Task: estimate the MACE-MPA-0 (machine-learned potential) result for BaRu3Cu2 (P6/mmm).
Answer: unit cell volume (6 atoms) 107.9 Å³

Task: estimate the vdW-DF-cx result for TaVO5 (P21/m).
Answer: unit cell volume (Z = 2) 180.8 Å³

Q: What does r2SCAN give for Ta2WFe (P4/mmm)?
A: The unit cell volume (Z = 1) is 62.88 Å³.

Q: What does r2SCAN give for MgTeO3 (Pnma)?
A: The unit cell volume (20 atoms) is 273.6 Å³.

Q: What does r2SCAN give for Hf11N12 (P-1)?
A: The unit cell volume is 274.6 Å³ and the number of formula units Z is 1.

Q: What does rev-vdW-DF2 give for alpha-WC?
A: The unit cell volume is 20.78 Å³ and the number of formula units Z is 1.

Task: estimate the PBEsol result for RhPt7 (Fm-3m).
Answer: unit cell volume 474.4 Å³ and number of atoms in the cell 32

Task: estimate the r²SCANh result for CsIO3 (R3m).
Answer: unit cell volume (hexagonal axes) 307.5 Å³ and number of atoms in the cell 15